- LaAu2 [P6/mmm, no. 191]: DFT (PBEsol) cell volume V (Z = 1) 69.37 Å³, volume per atom 23.12 Å³